First-principles data

With r2SCAN, we obtain for monoclinic GeMo8Se47Ta16 [Cm, No. 8] (remark: the magnetic order is undecided) a net moment per formula unit of 1.98 μB.
With r2SCAN, we obtain for hexagonal intermetallic CaNi2 [P6_3/mmc, No. 194] a total magnetic moment per formula unit of 0.27 μ_B.
With r²SCANh, we obtain for Li7N2Cl [Imm2] a magnetic moment of 0.00 μB per formula unit.
Calculations on La5Au2Sn [I4/mcm] with PBE yield a magnetic moment of 0.61 μB/formula unit.
Calculations on Mg2InNbO6 [P-1] with r²SCAN+rVV10 yield a magnetic moment of 0.00 μB/formula unit.
With revPBE+D3, we obtain for cubic intermetallic LaV2Al20 [Fd-3m, No. 227] a total spin moment of 0.00 μB/formula unit.
With HSEsol, we obtain for trigonal O26Re2Te5Zn4 [P-3, No. 147] a total magnetic moment per formula unit of 0.00 μ_B.
Calculations on MgCo2S4 [Fd-3m] with r2SCAN yield a total magnetic moment per formula unit of 0.00 μ_B.